Q: What does r²SCAN+rVV10 give for Y8C3N in No. 166?
A: The net magnetic moment μ is 0.11 μ_B/atom.

Task: estimate the r²SCAN result for CoNiSn2 in No. 10.
Answer: net magnetic moment μ 0.00 μ_B/atom

Q: What does r²SCAN+rVV10 give for LuAgS2 in No. 109?
A: The net magnetic moment μ is 0.00 μ_B/atom.

Q: What does r²SCAN give for Sr2Cu3Co2N3 in No. 63?
A: The net magnetic moment μ is 0.00 μ_B/atom.

Q: What does r²SCAN+rVV10 give for GaTi2VO8 in No. 51?
A: The net magnetic moment μ is 0.00 μ_B/atom.

Task: estimate the r²SCAN+U+rVV10 result for Cs2CuHgCl6 in I4/mmm.
Answer: net magnetic moment μ 0.00 μ_B/atom

Task: estimate the r²SCAN+rVV10 result for Cs2RuCl4F2 in No. 139.
Answer: net magnetic moment μ 0.00 μ_B/atom

Q: What does r²SCAN give for Y2Fe3Ni in R-3m?
A: The net magnetic moment μ is 1.05 μ_B/atom.

Q: What does r²SCAN+U give for Ni-lizardite (Ni3Si2O5(OH)4) (remark: the magnetic order is undecided)?
A: The net magnetic moment μ is 0.33 μ_B/atom.

Q: What does rev-vdW-DF2 give for Os2NBr8 in No. 12?
A: The net magnetic moment μ is 0.00 μ_B/atom.

Q: What does AM05 give for La2Ni3MnGe4 in No. 115?
A: The net magnetic moment μ is 0.28 μ_B/atom.

Task: estimate the SOGGA result for MnCo in No. 123.
Answer: net magnetic moment μ 0.38 μ_B/atom